Computed values

Sc₃Co₂In₄ in P-6, #174, Rh_Co (6-fold site), sublattice concentration 1/6
functional: PBEsol+DMFT
max. long-lived d moment (PM state): 0.575 μ_B
max. instantaneous d moment: 1.462 μ_B

Ti₃VS₆ in R-3, #148
functional: PBEsol+DMFT
max. long-lived d moment (PM state): 2.088 μ_B
max. instantaneous d moment: 2.498 μ_B

La₂Pd₂Au₃ in C2/m, #12, (010) plane strained biaxially by +1.5%
functional: PBEsol+DMFT
max. long-lived d moment (PM state): 0.000 μ_B
max. instantaneous d moment: 0.688 μ_B
quasiparticle mass enhancement: 1.005

NiCu3O6 in Cmmm
functional: PBEsol+DMFT
max. long-lived d moment (PM state): 1.166 μ_B
max. instantaneous d moment: 1.542 μ_B

Fe₂CoPd₃Ni₂ in R3m, #160
functional: PBEsol+DMFT
max. long-lived d moment (PM state): 2.583 μ_B
max. instantaneous d moment: 2.803 μ_B

Co4Zn in I4/m, at 4 GPa
functional: PBEsol+DMFT
max. long-lived d moment (PM state): 0.760 μ_B
max. instantaneous d moment: 1.575 μ_B
quasiparticle mass enhancement: 2.316

Fe₃Al in Fm-3m, #225
functional: PBEsol+DMFT
max. long-lived d moment (PM state): 2.296 μ_B
max. instantaneous d moment: 2.598 μ_B

MgMnSn in P4/nmm, #129
functional: PBEsol+DMFT
max. long-lived d moment (PM state): 4.290 μ_B
max. instantaneous d moment: 4.377 μ_B

Mn₂Ga₃(1 1 0) surface in P4/m, #83, 8.5 Å thin film
functional: PBEsol+DMFT
max. long-lived d moment (PM state): 3.758 μ_B
max. instantaneous d moment: 3.850 μ_B

NbNiB in P-62m, #189, Fe_Ni, sublattice concentration 1/9
functional: PBEsol+DMFT
max. long-lived d moment (PM state): 0.812 μ_B
max. instantaneous d moment: 1.892 μ_B

Sc4FeZn in P4/mmm
functional: PBEsol+DMFT
max. long-lived d moment (PM state): 0.256 μ_B
max. instantaneous d moment: 1.656 μ_B
quasiparticle mass enhancement: 1.069

Mn2CoGa in F-43m
functional: PBEsol+DMFT
max. long-lived d moment (PM state): 3.246 μ_B
max. instantaneous d moment: 3.477 μ_B

Co₆Al in R-3, #148, at 3 GPa
functional: PBEsol+DMFT
max. long-lived d moment (PM state): 1.028 μ_B
max. instantaneous d moment: 1.654 μ_B
quasiparticle mass enhancement: 3.272

Ti₂VSn₂S₁₀ in C2/m, #12
functional: PBEsol+DMFT
max. long-lived d moment (PM state): 1.056 μ_B
max. instantaneous d moment: 1.905 μ_B
quasiparticle mass enhancement: 2.413

Cs₂Li₃GaO₄ in Ibam, #72, Mn_Li (site 2 of 2), sublattice concentration 1/12
functional: PBEsol+DMFT
max. long-lived d moment (PM state): 4.790 μ_B
max. instantaneous d moment: 4.813 μ_B

TiIrSi in Pnma, #62
functional: PBEsol+DMFT
max. long-lived d moment (PM state): 0.170 μ_B
max. instantaneous d moment: 1.604 μ_B
quasiparticle mass enhancement: 1.144

TiSnPtSe₆ in P312, #149, at 3 GPa
functional: PBEsol+DMFT
max. long-lived d moment (PM state): 0.103 μ_B
max. instantaneous d moment: 1.431 μ_B
quasiparticle mass enhancement: 1.095

TiMo₅AlAg in Pmm2, #25
functional: PBEsol+DMFT
max. long-lived d moment (PM state): 0.138 μ_B
max. instantaneous d moment: 1.778 μ_B
quasiparticle mass enhancement: 1.131

Ta3Mo2Cr3N4 in P4mm, neutral Mo vacancy (site 1 of 2), 48-atom cell
functional: PBEsol+DMFT
max. long-lived d moment (PM state): 2.214 μ_B
max. instantaneous d moment: 2.759 μ_B

CrRhPd₆ in P4/mmm, #123
functional: PBEsol+DMFT
max. long-lived d moment (PM state): 4.150 μ_B
max. instantaneous d moment: 4.272 μ_B

MgNiO2 in Pmmm, -4.5% uniaxial strain along [001]
functional: PBEsol+DMFT
max. long-lived d moment (PM state): 1.870 μ_B
max. instantaneous d moment: 1.903 μ_B

MnHfSb₂ in P-3m1, #164
functional: PBEsol+DMFT
max. long-lived d moment (PM state): 3.653 μ_B
max. instantaneous d moment: 3.779 μ_B

β-NiZn in Pm-3m
functional: PBEsol+DMFT
max. long-lived d moment (PM state): 0.069 μ_B
max. instantaneous d moment: 0.900 μ_B
quasiparticle mass enhancement: 1.295

Pt₇Ni in Fm-3m, #225
functional: PBEsol+DMFT
max. long-lived d moment (PM state): 0.800 μ_B
max. instantaneous d moment: 1.054 μ_B